DFT results

Task: estimate the r2SCAN+U result for CrVO₃ in P1.
Answer: magnetic moment 1.0 μB per formula unit

Q: What does HISS give for L21 MnNi₂Al?
A: The total spin moment per formula unit is 6.0 μB.

Task: estimate the r²SCAN result for La₇Pd₂S₂ in Imm2.
Answer: net moment per formula unit 0.00 μB

Task: estimate the r²SCAN result for Mn₂Fe₃Si in I4₁/amd.
Answer: total magnetic moment per formula unit 0.00 μB

Q: What does r2SCAN+rVV10 give for In7SbSe20 in Cm?
A: The total magnetic moment is 0.00 μB/formula unit.

Q: What does GGA-PBEsol give for HfTiV₂O₈ in Pm (remark: another spin order may be lower)?
A: The magnetic moment is 1.99 μB/formula unit.

Q: What does r²SCAN give for Sc3WN5 in C2/m?
A: The total magnetic moment is 0.00 μB per formula unit.

Q: What does GGA-PBE give for TaCuAl in Cmcm?
A: The total magnetic moment is 0.00 μB per formula unit.

Task: estimate the r2SCAN+D4 result for AlSe in R3m.
Answer: net magnetic moment 0.00 μB/formula unit

Task: estimate the GGA-PBE result for Mo₃Fe₃Al₂C₂ in P-4m2 (remark: another spin order may be lower).
Answer: net moment per formula unit 5.07 μB

Q: What does r2SCAN+U give for β-FeB₄O₇?
A: The magnetic moment is 0.00 μB/formula unit.

Q: What does LDA give for Y₃Ag₂Hg₃ in P-62m?
A: The magnetic moment is 0.00 μB/formula unit.

Task: estimate the r²SCAN result for BeHPO4·H2O in Cc.
Answer: magnetic moment 0.00 μB per formula unit

Task: estimate the r2SCAN+rVV10 result for FePdSnGeS₄ in P1.
Answer: total magnetic moment 0.00 μB per formula unit

Task: estimate the r²SCAN result for Ni₂Ti₃Cu₃Al₂ in Pm (remark: another spin order may be lower).
Answer: net moment per formula unit 1.66 μB

Q: What does r²SCAN give for LaCu3Au2 in P6/mmm?
A: The magnetic moment is 0.00 μB per formula unit.

Task: estimate the rev-vdW-DF2 result for GaCl₃ in C2/m.
Answer: net magnetic moment 0.00 μB per formula unit

Task: estimate the r²SCAN result for CoNi₂ in Cmcm.
Answer: magnetic moment 3.30 μB/formula unit

Task: estimate the r²SCAN result for IrTe2 in P-3m1.
Answer: magnetic moment per formula unit 0.00 μB

Q: What does r²SCAN give for KBiCu2F8 in I422?
A: The net magnetic moment is 0.00 μB per formula unit.

Task: estimate the HSE06 result for BaSr₃Ti₄O₁₂ in Im-3m.
Answer: total spin moment 0.00 μB/formula unit

Task: estimate the r2SCAN0 result for red bronze KMo3O9 in C2/m.
Answer: total spin moment 0.00 μB/formula unit

Task: estimate the r²SCAN result for CsCr₃O₈ in C2/m.
Answer: magnetic moment per formula unit 0.00 μB

Task: estimate the r²SCAN result for CeTi₄C₂O₄ in P2/m (remark: the magnetic order is undecided).
Answer: total magnetic moment per formula unit 1.11 μB